Calculated properties

When TiNb4C4 [I4/m] is calculated with r2SCAN, the volume of the unit cell is 220.9 Å³ and the number of formula units Z is 2.
We ran rev-vdW-DF2 on CaH₂O₂ [P3̄m1] and found that its unit cell volume is 53.53 Å³ and its number of formula units Z is 1.
We ran PET-MAD-S 1.6 (machine-learned potential) on InAlPAs [P3m1] and found that its volume of the unit cell is 97.16 Å³, its number of formula units Z is 1 and its volume per atom is 24.29 Å³.
We ran BLYP on AgCu [I4₁/amd] and found that its unit-cell volume (Z = 4) is 128.1 Å³.
When Mn₂BiI [P3m1] is calculated with PBE, the unit cell volume (4 atoms) is 106.7 Å³ and the volume per atom is 26.67 Å³.
When HfPtS₄ [P3̄m1] is calculated with r2SCAN+D3(BJ), the unit cell volume is 123.3 Å³ and the number of atoms in the cell is 6.
We ran PBE on Sc2ZrSiO7 [Cmc21] and found that its cell volume (Z = 4) is 506.7 Å³.
When AuMnSi [F4̄3m] is calculated with PBE, the volume of the unit cell is 215.8 Å³ and the number of formula units Z is 4.
We ran PBE on NbNi₂Ga [P4/mmm] and found that its unit cell volume is 53.62 Å³ and its number of formula units Z is 1.
We ran PBEsol on WS₃ [P6/mmm] and found that its volume of the unit cell is 327.2 Å³, its number of formula units Z is 3 and its volume per atom is 27.27 Å³.
When L12 Pt₃Al is calculated with PBE, the conventional cell volume (4 atoms) is 60.25 Å³.
We ran MACE-MPA-0 (machine-learned potential) on Cs₂TaNbO₆ [Fm3̄m] and found that its unit cell volume is 577.6 Å³ and its number of atoms in the cell is 40.
When SnGe [C2/m] is calculated with PBE, the conventional cell volume is 190.6 Å³ and the number of atoms in the cell is 8.
We ran r2SCAN+U on RbCeNiF₆ [P3̄1c] and found that its volume of the conventional unit cell (Z = 2) is 344.7 Å³.
When SnAu2SbBi2 [Cm] is calculated with HSE06, the cell volume is 330.3 Å³, the number of atoms in the cell is 12 and the volume per atom is 27.52 Å³.
When Ir₂Pd₂GeSi₃ [Pm] is calculated with PET-OMat-S (machine-learned potential), the unit cell volume is 122.1 Å³ and the number of formula units Z is 1.
When MgCN₂ [R3̄m] is calculated with r2SCAN+rVV10, the unit cell volume (hexagonal axes) is 129.1 Å³, the number of formula units Z is 3 and the volume per atom is 10.76 Å³.
When SrAg₂S₂ [I4₁/amd] is calculated with r2SCAN, the volume of the unit cell (20 atoms) is 477.6 Å³.
When ScInGa₂O₆ [R3] is calculated with PBE, the unit cell volume (hexagonal axes, Z = 3) is 341.7 Å³.
When Na₄NiO₃ [Cc] is calculated with r2SCAN+U, the unit-cell volume is 461.4 Å³, the number of formula units Z is 4 and the volume per atom is 14.42 Å³.
We ran r2SCAN on Sr₂MgAu₇ [P4̄m2] and found that its cell volume (Z = 1) is 225.4 Å³ and its volume per atom is 22.54 Å³.
When ScAgZnAl [F4̄3m] is calculated with MACE-MPA-0 (machine-learned potential), the unit cell volume (16 atoms) is 275.0 Å³ and the volume per atom is 17.19 Å³.
When AuLiTe₄ [P2/c] is calculated with PET-MAD-S 1.6 (machine-learned potential), the unit-cell volume (Z = 2) is 359.1 Å³ and the volume per atom is 29.92 Å³.
We ran r2SCAN on Mn₂Co₅Ir₉ [P6̄m2] and found that its volume of the conventional unit cell is 211.4 Å³ and its number of formula units Z is 1.
We ran PET-OMat-S (machine-learned potential) on Pd₂Si [Fm3̄m] and found that its unit cell volume (12 atoms) is 187.8 Å³.
When HfPt₈ [I4/mmm] is calculated with PBEsol, the conventional cell volume (18 atoms) is 276.8 Å³ and the volume per atom is 15.38 Å³.
We ran r2SCAN on ScV₂Ga₄ [I4/mmm] and found that its unit cell volume (14 atoms) is 219.2 Å³ and its volume per atom is 15.66 Å³.
When As [R-3m] is calculated with r2SCAN, the unit cell volume (hexagonal axes) is 170.6 Å³ and the number of atoms in the cell is 6.
When α-cristobalite AlPO₄ is calculated with r2SCAN, the volume of the conventional unit cell (24 atoms) is 353.0 Å³ and the volume per atom is 14.71 Å³.
We ran r2SCAN on LaIr₃Ge₂ [P6/mmm] and found that its volume of the unit cell (6 atoms) is 106.3 Å³.
When cotunnite-type SnCl₂ [Pnma] is calculated with SCAN, the cell volume V (Z = 4) is 325.1 Å³.
When BaPdNiAs₂ [I4̄m2] is calculated with PBEsol, the cell volume is 204.8 Å³ and the number of atoms in the cell is 10.